First-principles data

| Crystal | Space group | Theory | Quadrupole coupling size (O) [MHz] | Highest NQR line (O) [MHz] | Field gradient Vzz (Cl) [×10²¹ V/m²] | Field gradient's asymmetry (Cl) | Quadrupole coupling size (Cl) [MHz] | Highest NQR line (Cl) [MHz] |
|---|---|---|---|---|---|---|---|---|
| Sr3Co2O4Cl2 | I4/mmm | r²SCAN+U | 3.86 | 1.09 | 0.64 | 0.00 | 1.26 | 0.632 |